First-principles data

Q: What does r2SCAN+rVV10 give for Pb3CaI8 (P-3m1)?
A: The volume of the conventional unit cell is 503.1 Å³, the number of atoms in the cell is 12 and the volume per atom is 41.92 Å³.

Q: What does Stillinger-Weber (force field) give for ordered Cd0.75Hg0.25S (Pm)?
A: The volume of the conventional unit cell (8 atoms) is 199.3 Å³ and the volume per atom is 24.91 Å³.

Task: estimate the SevenNet-0 (machine-learned potential) result for AlNaCs2F6 (Fm-3m).
Answer: volume of the conventional unit cell (Z = 4) 669.2 Å³

Q: What does r2SCAN+D3(BJ) give for Cd2HgSeTeS (C2)?
A: The volume of the conventional unit cell is 701.7 Å³ and the number of formula units Z is 4.

Q: What does MACE-MPA-0 (machine-learned potential) give for ZrMgK2O4 (F-43m)?
A: The volume of the conventional unit cell (32 atoms) is 733.5 Å³.

Task: estimate the BEEF-vdW result for Sn2ZnMgO6 (R3).
Answer: volume of the conventional unit cell (hexagonal axes) 358.0 Å³, number of formula units Z 3 and volume per atom 11.93 Å³

Task: estimate the PBEsol0 result for SiS2 (P6322).
Answer: volume of the conventional unit cell (Z = 4) 326.6 Å³ and volume per atom 27.22 Å³

Q: What does r²SCAN give for PbLi3Sb3Te7 (R3)?
A: The volume of the conventional unit cell (hexagonal axes) is 1258 Å³, the number of formula units Z is 3 and the volume per atom is 29.96 Å³.

Task: estimate the r2SCAN+rVV10 result for POBr (P212121).
Answer: volume of the conventional unit cell 271.4 Å³ and number of atoms in the cell 12

Task: estimate the LDA result for Au6Cu5 (Immm).
Answer: volume of the conventional unit cell 318.8 Å³, number of formula units Z 2 and volume per atom 14.49 Å³

Task: estimate the GGA-PBE result for ScYLa2O6 (P3m1).
Answer: volume of the conventional unit cell 145.3 Å³ and number of formula units Z 1

Task: estimate the PET-MAD-S 1.6 (machine-learned potential) result for AgAuIn2Te8 (P-1) (remark: doubtful: it relaxed to a cell whose proportions differ from the given one's by over 8%).
Answer: volume of the conventional unit cell (12 atoms) 368.6 Å³ and volume per atom 30.72 Å³

Task: estimate the HSE result for AcOBr (P4/nmm).
Answer: volume of the conventional unit cell 140.6 Å³ and number of atoms in the cell 6

Task: estimate the GGA-PBE result for Al4P2AsSb (Pmm2).
Answer: volume of the conventional unit cell 189.3 Å³ and number of formula units Z 1

Q: What does r2SCAN+rVV10 give for Cu2HgPbS4 (I-42m)?
A: The volume of the conventional unit cell (Z = 2) is 349.8 Å³.

Task: estimate the MACE-MPA-0+D3(BJ) (machine-learned potential) result for C34H24Se2 (C2/c) (remark: doubtful: it relaxed to a cell whose proportions differ from the given one's by over 8%).
Answer: volume of the conventional unit cell (Z = 4) 2572 Å³ and volume per atom 10.72 Å³

Q: What does r²SCAN give for TlZn2Sb2 (I4cm)?
A: The volume of the conventional unit cell (20 atoms) is 526.2 Å³.

Task: estimate the LDA result for TaC (F-43m).
Answer: volume of the conventional unit cell (Z = 4) 107.4 Å³

Q: What does r²SCAN give for Pt2Sn3Te3 (R-3)?
A: The volume of the conventional unit cell (hexagonal axes) is 1320 Å³ and the number of atoms in the cell is 48.

Task: estimate the r²SCAN result for In2Al3AsSb4 (R3m).
Answer: volume of the conventional unit cell (hexagonal axes) 909.3 Å³, number of formula units Z 3 and volume per atom 30.31 Å³

Task: estimate the HSEsol result for CuLa (P63/mmc).
Answer: volume of the conventional unit cell 99.99 Å³ and number of formula units Z 2

Task: estimate the GAM result for zircon-type scandium orthovanadate (I41/amd).
Answer: volume of the conventional unit cell 291.8 Å³ and number of formula units Z 4

Q: What does HSE give for TaV3Co4Ge4 (Pm)?
A: The volume of the conventional unit cell (12 atoms) is 152.6 Å³.

Q: What does PET-OMat-S (machine-learned potential) give for BiZn2 (P6/mmm)?
A: The volume of the conventional unit cell (Z = 1) is 67.53 Å³.

Q: What does GGA-PBEsol give for GaIn2BSb3P (Pmm2)?
A: The volume of the conventional unit cell is 208.9 Å³, the number of formula units Z is 1 and the volume per atom is 26.11 Å³.

Task: estimate the PET-OMat-S (machine-learned potential) result for cadmium(II) telluride (R3m).
Answer: volume of the conventional unit cell (hexagonal axes, 18 atoms) 654.8 Å³

Task: estimate the r2SCAN+D3(BJ)-ATM result for Zr4N2O5 (I4cm).
Answer: volume of the conventional unit cell 1046 Å³, number of atoms in the cell 88 and volume per atom 11.88 Å³

Q: What does r2SCAN+rVV10 give for C12H14Cl2N2Pd (P-1)?
A: The volume of the conventional unit cell (Z = 1) is 312.2 Å³.

Task: estimate the GGA-PBEsol result for MoPt2Cu (I4/mmm).
Answer: volume of the conventional unit cell 112.9 Å³ and number of atoms in the cell 8

Q: What does B3LYP give for hausmannite (manganomanganic oxide)?
A: The volume of the conventional unit cell is 323.1 Å³ and the number of formula units Z is 4.

Task: estimate the r²SCAN result for AlV2Nb (P4/mmm).
Answer: volume of the conventional unit cell 62.64 Å³ and number of atoms in the cell 4

Task: estimate the GGA-PBE result for CdNi2Sm2 (P4/mbm).
Answer: volume of the conventional unit cell 209.3 Å³ and number of formula units Z 2